[DFT (r2SCAN)] monoclinic Ga2O3 (Cc, monoclinic): net magnetization = 0.0 Bohr magnetons per atom